Within PBE, Co2 Fe1 Mn1 in Fm-3m is found to have a volume of the unit cell of 186.6 Å³ and a number of atoms in the cell of 16.